Calculated properties

1. rock-salt BaO (Fm-3m): r2SCAN+D3 unit cell volume (Z = 4) 168.6 Å³, volume per atom 21.07 Å³
2. Cd$_{2}$K$_{2}$PSb (P3m1): DFT (PBE) unit cell volume (6 atoms) 217.1 Å³
3. H$_{2}$S$_{2}$ (P2$_{1}$): r2SCAN+D4 unit cell volume (Z = 2) 129.7 Å³, volume per atom 16.21 Å³
4. Pr$_{4}$N$_{3}$ (R$\bar{3}$m): DFT (PBEsol) unit cell volume (hexagonal axes, Z = 3) 427.4 Å³, volume per atom 20.35 Å³
5. AlCdSbO (Cm): hybrid DFT (HSE06) unit cell volume 181.0 Å³, number of atoms in the cell 8
6. SnNiPd (P$\bar{6}$2m): MACE-MPA-0 (machine-learned potential) unit cell volume 142.8 Å³, number of formula units Z 3, volume per atom 15.87 Å³
7. Ni3TeO6 (R3): B3LYP unit cell volume (hexagonal axes) 321.0 Å³, number of atoms in the cell 30, volume per atom 10.70 Å³
8. RbNbWO6 (P41): DFT (r2SCAN) unit cell volume (Z = 4) 565.9 Å³
9. YbCsCl$_{3}$ (Imma): DFT (PBE) unit cell volume (Z = 4) 656.8 Å³
10. Ta$_{2}$CaO$_{4}$ (Pnnm): hybrid DFT (HSE06) unit cell volume (14 atoms) 174.0 Å³
11. VPdSrO$_{5}$ (P$\bar{1}$): DFT (r2SCAN) unit cell volume 216.3 Å³, number of atoms in the cell 16
12. PdNi$_{3}$Ge$_{4}$ (Pm): DFT (r2SCAN) unit cell volume 112.2 Å³, number of atoms in the cell 8
13. Al$_{6}$GaP$_{2}$As$_{5}$ (R3m): PET-OMat-S (machine-learned potential) unit cell volume (hexagonal axes, Z = 3) 956.0 Å³
14. PbTaPCl (P3m1): PBE+D3(BJ) unit cell volume (4 atoms) 90.18 Å³
15. zinc blende CdS (F$\bar{4}$3m): DFT (LDA) unit cell volume (8 atoms) 192.2 Å³
16. spinel CdAl2O4 (Fd-3m): SevenNet-0 (machine-learned potential) unit cell volume (56 atoms) 607.9 Å³, volume per atom 10.86 Å³
17. tetragonal PtFeZr2As2 (I-42d): MACE-MPA-0 (machine-learned potential) unit cell volume 435.0 Å³, number of formula units Z 4
18. Cu$_{2}$Fr$_{3}$Br$_{7}$ (I4/mmm): r2SCAN+rVV10 unit cell volume (Z = 2) 769.4 Å³, volume per atom 32.06 Å³
19. CaLi$_{2}$Ge (Fm$\bar{3}$m): vdW-DF-C09 unit cell volume 283.2 Å³, number of formula units Z 4
20. SnGe$_{7}$C$_{4}$ (C2): PET-MAD-S 1.6 (machine-learned potential) unit cell volume 375.9 Å³, number of formula units Z 2
21. Sn$_{3}$F$_{8}$ (P2$_{1}$/c): r2SCAN+rVV10 unit cell volume 330.0 Å³, number of formula units Z 2, volume per atom 15.00 Å³
22. galena (PbS) (Fm$\bar{3}$m): rev-vdW-DF2 unit cell volume (8 atoms) 212.2 Å³, volume per atom 26.53 Å³
23. IrLaGe$_{2}$ (Cmcm): DFT (PBEsol) unit cell volume (16 atoms) 325.9 Å³
24. CuAu-I-type PdMn: DFT (r2SCAN) unit cell volume (2 atoms) 29.38 Å³, volume per atom 14.69 Å³